First-principles data

With HSE12, we obtain for orthorhombic Zn5MnPt6 [Immm] (remark: not the ground state) a magnetic moment of 4.67 μB per formula unit.
Calculations on tetragonal zinc orthotitanate (Zn2TiO4) [I-42d] with r2SCAN+rVV10 yield a magnetic moment of 0.00 μB per formula unit.
With r2SCAN meta-GGA, we obtain for monoclinic MnAl7Nb8O31F [Cm] (remark: the magnetic order is undecided) a magnetic moment of 5.00 μB per formula unit.
With DFT (PBEsol), we obtain for FeBi2SnO6 [R3] (remark: another spin order may be lower) a magnetic moment of 4.0 μB per formula unit.
With r2SCAN meta-GGA, we obtain for monoclinic Sr2Y2(CN2)5 [C2/m] a magnetic moment of 0.00 μB per formula unit.
Calculations on tetragonal Li2HgSiO4 [I-42m] with r2SCAN meta-GGA yield a magnetic moment of 0.00 μB per formula unit.
With r2SCAN meta-GGA, we obtain for TaGeH [P-6m2] a magnetic moment of 0.00 μB per formula unit.
Calculations on tetragonal Ga3Bi5 [I4/mmm] with r2SCAN+rVV10 yield a magnetic moment of 0.00 μB per formula unit.
Calculations on monoclinic CuCr2S2Te2 [Cm] with r2SCAN meta-GGA (remark: another spin order may be lower) yield a magnetic moment of 5.32 μB per formula unit.
With r2SCAN meta-GGA, we obtain for monoclinic LiVSi2O6 [C2/c] a magnetic moment of 0.00 μB per formula unit.
Calculations on YCo3Ti2N4 [C2/m] with r2SCAN meta-GGA (remark: the magnetic order is undecided) yield a magnetic moment of 5.47 μB per formula unit.
Calculations on tetragonal BaAg2SnS4 [I-42m] with r2SCAN+rVV10 yield a magnetic moment of 0.00 μB per formula unit.
Calculations on hexagonal Ni3Cu [P6_3/mmc] with r2SCAN meta-GGA yield a magnetic moment of 1.7 μB per formula unit.
With r2SCAN meta-GGA, we obtain for tetragonal Rb2CuF5 [P4/mmm] a magnetic moment of 0.00 μB per formula unit.
With r2SCAN meta-GGA, we obtain for NaInGe2O6 pyroxene a magnetic moment of 0.00 μB per formula unit.
Calculations on cubic Mg6SbAsN2 [Fm-3m] with r2SCAN+rVV10 yield a magnetic moment of 0.00 μB per formula unit.
Calculations on K3NS2O6·H2O [P-1] with r2SCAN meta-GGA yield a magnetic moment of 0.00 μB per formula unit.
Calculations on orthorhombic TlAgSe [Pnma] with HSE06 hybrid DFT yield a magnetic moment of 0.00 μB per formula unit.
With r2SCAN+rVV10, we obtain for Ca3Mg7Pd4 [C2/m] a magnetic moment of 0.00 μB per formula unit.
With r2SCAN meta-GGA, we obtain for Hf5Sn3B [P63/mcm] a magnetic moment of 0.00 μB per formula unit.
Calculations on tetragonal Co2Rh2Be3Si [P-4m2] with r2SCAN meta-GGA yield a magnetic moment of 0.00 μB per formula unit.
Calculations on hexagonal Sc2Pd3Ag3 [P6_3/mmc] with r2SCAN meta-GGA yield a magnetic moment of 0.00 μB per formula unit.
Calculations on tetragonal CuBe7B2 [P4mm] with r2SCAN meta-GGA yield a magnetic moment of 0.00 μB per formula unit.
With r2SCAN meta-GGA, we obtain for D03 trimanganese silicide a magnetic moment of 1.0 μB per formula unit.